cubic TlAs (F-43m, cubic)
functional: r2SCAN+rVV10
total spin moment: 0.00 μB per formula unit